{"formula": "InPd6Zn5", "sg": "Cmmm", "xc": "r²SCAN", "perceptual lightness L*": 79, "a*": 3, "CIE 1976 b* coordinate": 10, "C*_ab": 11}
{"formula": "MnNdO3", "sg": "Pnma", "xc": "r²SCAN+U", "net magnetic moment excluding 4f moments [μB per formula unit]": 4, "non-4f contribution to the magnetisation [T]": 0.77}
{"formula": "LaP2Pt2Sr", "sg": "P-3m1", "xc": "GGA-PBEsol", "lowest zone-center optical phonon frequency (negative if imaginary) [1/cm]": 70.79}
{"formula": "Ag6Ga", "sg": "C2/m", "xc": "r²SCAN+SOC", "remark": "doubtful: it includes the strain energy of another functional's geometry", "formation enthalpy [eV per atom]": 0.01}
{"formula": "Ca2GeO4(100)/La2SiO5(100) junction", "xc": "r²SCAN+rVV10 with HSE06 band edges", "valence band offset (film relative to the substrate) [eV]": -0.385, "conduction band offset (film relative to the substrate) [eV]": -1.17}
{"formula": "Be2SeS", "sg": "I-42d", "case": "interstitial Be", "xc": "r²SCAN with HSE06 band edges", "remark": "further charges may be stable", "luminescence band width at 300 K for capture of a hole by the defect with charge 0 [eV]": 0.57}
{"formula": "F6SrZr", "sg": "Cmme", "case": "Al_Zr", "xc": "r²SCAN with HSE06 band edges", "remark": "further charges may be stable", "no. of unpaired electrons for defect charge 0": 1, "no. of unpaired electrons for defect charge -1": 0.00}
{"formula": "AlGaIn6Sb8", "sg": "R3m", "xc": "r²SCAN", "formation enthalpy [eV per atom]": -0.23}
{"formula": "C4MgO12Zn3", "sg": "R-3", "xc": "r²SCAN with spin–orbit coupling", "hole-band spin splitting [meV]": 0.00, "valence-band spin-splitting coefficient α [eV Å]": 0.00, "spin splitting of the conduction band [meV]": 0.00, "conduction-band spin-splitting coefficient α [eV Å]": 0.00}
{"formula": "BaLa2O6Sn", "sg": "R3", "xc": "r²SCAN", "static relative permittivity": 18.3}
{"formula": "wurtzite MgSe", "sg": "P6_3mc", "case": "+2% biaxial (0001) strain at constant perpendicular cell length", "lab value": "unstrained MgSe (zincblende, F-43m): band gap = 4.0 eV", "xc": "RS-DDH", "theoretical E_g^dir [eV]": 3.987}
{"formula": "GaSnZnOx glass (Ga:Sn:Zn = 36:35:29)", "xc": "r²SCAN+rVV10", "remark": "a learned potential made the glass", "density [g/cm3]": 5.880, "elastic modulus (E) [GPa]": 111.828, "average cation CN": 4.932, "bond length (mean) [Å]": 1.989, "energy of formation [eV per atom]": -1.804}
{"formula": "CuPd2Te4", "sg": "C2/m", "xc": "r²SCAN", "number of electrons in occupied 5p states per Te atom": 4.2, "band center ε_5p − E_F of occupied Te states [eV]": -3.58}
{"formula": "amorphous Ti52Si30La18 oxide", "xc": "r²SCAN+rVV10", "remark": "a learned potential made the glass", "density [g/cm3]": 3.95}
{"formula": "AuCa3In2", "sg": "P4/mmm", "xc": "r²SCAN", "formation enthalpy [eV per atom]": -0.65}
{"formula": "Cd2O8Sn3", "sg": "C2/m", "case": "at 1.5 GPa", "xc": "r²SCAN", "lattice parameter along the a axis [Å]": 10.88, "b [Å]": 6.295, "unit-cell edge length c [Å]": 5.353, "density [g/cm3]": 6.756, "mean nearest-neighbour distance [Å]": 2.078, "minimum distance from Cd to its nearest neighbors [Å]": 2.196}
{"formula": "ordered Mg0.25Hg0.75S", "sg": "P-43m", "xc": "r²SCAN+rVV10", "interband spacing to the next-higher band at the electron band edge [eV]": 2.56, "minimum energy spacing between the highest and second-highest valence bands near the band edge [eV]": 0.00, "smallest principal effective mass of holes [m0]": 0.93, "hole effective mass in the heaviest direction [m0]": 0.93, "abs(E_v↑ − E_v↓) [eV]": 0.00, "energy separation to the next band at the valence band maximum [eV]": 0.00}
{"formula": "RhTi", "sg": "Pmma", "lab value": "RhTi (phase not stated): Debye temperature = 383 K (calorimetric)", "xc": "GGA-PBEsol", "Debye characteristic temperature from elastic data [K]": 365.2}
{"formula": "Bi3Pd2Sr2", "sg": "Cmcm", "xc": "r²SCAN+rVV10", "ε_2^inter(3 eV)": 8.6, "ε_2^inter(5 eV)": 5.9}
{"formula": "La2Ru2Si2C", "sg": "C2/m", "case": "99Ru Mössbauer spectrum", "xc": "r²SCAN", "isomeric shift of ruthenium referred to Ru metal [mm/s]": -0.08, "quadrupole coupling eQV_zz at the Ru site [mm/s]": -0.22, "Ru-site V_zz [×10²¹ V/m²]": -2.78, "asymmetry parameter of the electric field gradient at Ru": 0.38}
{"formula": "In3Ga7", "sg": "C2/m", "xc": "r²SCAN", "C11 [GPa]": 54.2, "C12 [GPa]": 48.8, "C13 [GPa]": 33.4, "C22 [GPa]": 74.8, "C23 [GPa]": 43.9, "C33 [GPa]": 72.2}
{"formula": "MnRu2Sb", "sg": "Fm-3m", "xc": "LDA", "formation enthalpy [eV per atom]": 0.04}
{"formula": "Nb2W5", "sg": "R-3m", "xc": "LDA", "theoretical band-gap energy [eV]": 0.00}
{"formula": "Br2Cl4K2Zr", "sg": "C2/m", "xc": "HSE", "theoretical band-gap energy [eV]": 4.50}
{"formula": "AgCrF6Ni", "sg": "P-31c", "xc": "r²SCAN+U", "cell volume per atom [A^3/atom]": 13.6}
{"formula": "Ag2MnF8", "sg": "C2/m", "xc": "r²SCAN+U", "effective mass of electrons [m0]": 9.80}
{"formula": "Cu2Pt9Ta", "sg": "P4/mmm", "xc": "r²SCAN", "ε_2^inter(3 eV)": 14, "ε_2^inter(5 eV)": 6.9}
{"formula": "Ni4PtZn", "sg": "Cmmm", "xc": "r²SCAN", "theoretical SOC-corrected band gap [eV]": 0.00}
{"formula": "CaFe2O4-type O4SrY2", "case": "Zr_Y, 4c position, (x, y, z) = (0.08, 0.25, 0.89)", "xc": "DD-RSH-CAM", "remark": "further charges may be stable", "zero-phonon line for hole capture in charge state 0 [eV]": 6.26, "relaxation energy for hole capture in charge state 0 [eV]": 1.24, "mean phonon energy E_ph for capture of a hole by the 0 charge state [meV]": 65, "lower limit of the Huang-Rhys parameter for hole capture at q = 0": 19.2, "crossing-point barrier for nonradiative multiphonon hole capture by the center in charge state 0 [eV]": 5.08, "photoluminescence peak energy for radiative recombination of a valence-band hole with the defect in charge state 0 [eV]": 5.02}
{"formula": "Ti8ON4", "sg": "P-4m2", "xc": "r²SCAN", "cell volume per atom [A^3/atom]": 11.5}
{"formula": "N3WY", "sg": "C2/c", "case": "V_Y, lattice site 4e (0, 0.71, 0.25), growth environment where the defect forms most readily", "xc": "r²SCAN with HSE06 band edges", "remark": "further charges may be stable", "E_form (E_F at midgap) [eV]": 6.22}
{"formula": "Cs3I9Mn2Na", "sg": "P-3m1", "xc": "r²SCAN+U+rVV10", "absolute value of the nuclear quadrupole coupling constant of manganese [MHz]": 4.03, "highest Mn NQR frequency [MHz]": 1.21}